DFT results

r2SCAN+rVV10 predicts that orthorhombic Te (Pnnm, orthorhombic) has an absorption cross section per unit volume of a small sphere in water from 400 to 700 nm of 9.7 μm²/μm³ and an absorption cross section per unit volume of a small sphere in water from 700 to 1350 nm of 3.0 μm²/μm³.
r²SCAN gives LaCo2GeP (I4mm) an absorption cross section per unit volume of a small sphere in water from 400 to 700 nm of 16 μm²/μm³ and an absorption cross section per unit volume of a small sphere in water from 700 to 1350 nm of 7.6 μm²/μm³.
r²SCAN gives hexagonal intermetallic TaCuAu (P-6m2, hexagonal) an absorption cross section per unit volume of a small sphere in water from 400 to 700 nm of 11 μm²/μm³ and an absorption cross section per unit volume of a small sphere in water from 700 to 1350 nm of 2.9 μm²/μm³.
r²SCAN gives YMgAg4Al2 (R-3m) an absorption cross section per unit volume of a small sphere in water from 400 to 700 nm of 21 μm²/μm³ and an absorption cross section per unit volume of a small sphere in water from 700 to 1350 nm of 4.3 μm²/μm³.
r²SCAN gives monoclinic intermetallic LaYPd (P21/c, monoclinic) an absorption cross section per unit volume of a small sphere in water from 400 to 700 nm of 24 μm²/μm³ and an absorption cross section per unit volume of a small sphere in water from 700 to 1350 nm of 4.8 μm²/μm³.
r²SCAN predicts that orthorhombic HoRuB4 (holmium ruthenium boride) (Pbam, orthorhombic) has an absorption cross section per unit volume of a small sphere in water from 400 to 700 nm of 11 μm²/μm³ and an absorption cross section per unit volume of a small sphere in water from 700 to 1350 nm of 5.8 μm²/μm³.
r2SCAN+rVV10 gives monoclinic La4BiAsTe2 (P2/m, monoclinic) an absorption cross section per unit volume of a small sphere in water from 400 to 700 nm of 9.4 μm²/μm³ and an absorption cross section per unit volume of a small sphere in water from 700 to 1350 nm of 14 μm²/μm³.
r²SCAN predicts that monoclinic intermetallic LaAgZn (C2/m, monoclinic) has an absorption cross section per unit volume of a small sphere in water from 400 to 700 nm of 28 μm²/μm³ and an absorption cross section per unit volume of a small sphere in water from 700 to 1350 nm of 4.6 μm²/μm³.
r2SCAN+U predicts that double perovskite BaNdMn2O6 has an absorption cross section per unit volume of a small sphere in water from 400 to 700 nm of 14 μm²/μm³ and an absorption cross section per unit volume of a small sphere in water from 700 to 1350 nm of 23 μm²/μm³.
r²SCAN predicts that tetragonal Pd4CuInP (palladium copper indium phosphide) (P4/mmm, tetragonal) has an absorption cross section per unit volume of a small sphere in water from 400 to 700 nm of 18 μm²/μm³ and an absorption cross section per unit volume of a small sphere in water from 700 to 1350 nm of 5.7 μm²/μm³.
r²SCAN predicts that Fe3Ni (Immm) has an absorption cross section per unit volume of a small sphere in water from 400 to 700 nm of 17 μm²/μm³ and an absorption cross section per unit volume of a small sphere in water from 700 to 1350 nm of 5.0 μm²/μm³.
r²SCAN predicts that trigonal intermetallic BaCaCu2Ga2 (P-3m1, trigonal) has an absorption cross section per unit volume of a small sphere in water from 400 to 700 nm of 37 μm²/μm³ and an absorption cross section per unit volume of a small sphere in water from 700 to 1350 nm of 4.6 μm²/μm³.